Calculated properties

compound, symmetry, functional, result
monoclinic CoPt₃Ni₃, Cm, EAM (force field), unit cell volume 177.0 Å³; number of atoms in the cell 14
tetragonal TiHfCN, P4/mmm, GGA-PBE, volume of the conventional unit cell (Z = 1) 44.05 Å³; volume per atom 11.01 Å³
orthorhombic NiAl₂Cu₃, Pmmm, HSE, unit cell volume 73.49 Å³; number of atoms in the cell 6
trigonal InCdBiBr₆, P312, rev-vdW-DF2, conventional cell volume (9 atoms) 323.6 Å³